Simulation summary

According to PET-OMat, quasi-harmonic to first order, on a structure that the potential relaxed and DFT didn't, cubic Nd3MgO (Pm-3m, No. 221) has an axial thermal expansivity (1/c)(dc/dT) at 300 K from an ML potential of 12.3 10⁻⁶/K.

According to a learned potential, quasi-harmonic to first order, on a structure that the potential relaxed and DFT didn't, tetragonal MgRuSn (P4/nmm, No. 129) has an axial thermal expansivity (1/c)(dc/dT) at 300 K from an ML potential of 14.4 10⁻⁶/K.